First-principles data

Q: What does r²SCAN+rVV10 give for a film of Cmcm VB (001) on P4/nmm AgLaOS (102)?
A: The shortest nearest-neighbor distance across the interface is 1.89 Å and the dipole-induced potential shift at the interface is 1.10 eV.

Task: estimate the r²SCAN+rVV10 result for P42/mnm MgF2(100) on P3221 SiO2(10-11), fit 3.
Answer: shortest nearest-neighbor distance across the interface 1.61 Å